Computed values

Within TM, a (100)-oriented InSeO3F surface (P2_1/m) (8.4-Å-thick slab) is found to have a calculated minimum vertical band gap of 2.965 eV.
Within r2SCAN+rVV10, Na2TlGaSe4 (I-42m) is found to have an EFG V_zz (Na) of -0.43 ×10²¹ V/m², a sodium electric field gradient (EFG) asymmetry parameter of 0.33, an absolute value of the nuclear quadrupole coupling constant of sodium of 1.09 MHz, a position of the highest-frequency peak in the sodium NQR spectrum of 0.552 MHz, an EFG V_zz (Tl) of -12.4 ×10²¹ V/m² and a thallium electric field gradient (EFG) asymmetry parameter of 0.00.
NaSrTiTaN4 (P4/nmm) was studied in HSE06, where its calculated direct band gap equals 1.34 eV.
ordered Cs0.5K0.5MnBr3 (C2/c) was studied in r2SCAN+U+rVV10, where its mean atomic volume equals 36.4 Å^3/atom.
Within r2SCAN+rVV10 with HSE06 band edges, Cd vacancy in BeCdSn2As4 (I-4) (remark: further charges may be stable) is found to have an unpaired-spin count for q = +1 of 1, an unpaired-spin count for q = 0 of 0.00 and an unpaired-spin count for q = -2 of 0.00.
C11H8BrN3O (P-1) was studied in r2SCAN+rVV10 shifted to the HSE06 gap, where its direct absorption onset at α = 1 μm⁻¹ equals 3.43 eV, its calculated absorption onset relative to the band gap equals 0.04 eV, its direct absorption onset at α = 10 μm⁻¹ equals 3.56 eV, its α at 589 nm (direct transitions only) equals 0.00 per μm and its limiting efficiency of a 0.5-micrometre-thick solar cell based on the direct absorption spectrum equals 1.5 %.
Within GLLB-SC, C6H2F4O2 (P2_1/c) ((010) in-plane biaxial strain of +1%) (remark: doubtful) is found to have a direction-averaged hole mass m_h (harmonic mean) of 8.649 m_0.
ordered Hf0.5Zr0.5CoIrZn (P-4m2) was studied in r²SCAN, where its abs(m_spin) on Co (SOC) equals 1.30 Bohr magnetons.